Simulation summary

compound  space group  functional  average electron effective mass [m0]
NpEuO₃  Pnma  r2SCAN meta-GGA  1.80